{"formula": "Ir2PdZn4", "sg": "I4/mmm", "xc": "r2SCAN meta-GGA", "Ir 5d partial density of states at the Fermi level per eV per Ir atom": 0.28, "Pd 4d partial density of states at the Fermi level per eV per Pd atom": 0.097, "Zn 3d partial density of states at the Fermi level per eV per Zn atom": 0.009}
{"formula": "AgInGa11", "sg": "No. 12", "xc": "r2SCAN meta-GGA", "Ag 4d partial density of states at the Fermi level per eV per Ag atom": 0.065, "In 5s partial density of states at the Fermi level per eV per In atom": 0.16, "In 5p partial density of states at the Fermi level per eV per In atom": 0.26, "Ga 4s partial density of states at the Fermi level per eV per Ga atom": 0.10, "Ga 4p partial density of states at the Fermi level per eV per Ga atom": 0.28}